DFT results

According to r²SCAN, rhombohedral ZnAg4Tm in R3m has an energy relative to competing phases of 17 meV atom⁻¹ and a density of states at the Fermi level of 0.38 per eV per atom. At the GGA-PBE level, Zr2Bi in Pmmn shows a modulus of rigidity of 14 GPa and an elastic modulus of 41 GPa.